Task: estimate the DFT (r2SCAN) result for Mn2PdN (Pmmn).
Answer: unit cell volume (8 atoms) 97.76 Å³

Q: What does rVV10 give for Hf3S4Te2 (C2/m)?
A: The unit cell volume (18 atoms) is 482.8 Å³.